Task: estimate the r2SCAN result for NaYSi2O6 in C2/c.
Answer: hole eff. mass (b direction) 1.9 m_0

Task: estimate the r²SCAN+U+rVV10 result for KTlFe2Br8 in P-1, triclinic.
Answer: hole effective mass at 16° from [10−1] 2.7 m_0, effective mass of holes at 18° to the ac-plane normal 4.6 m_0 and hole effective mass at 17° from [111] 12 m_0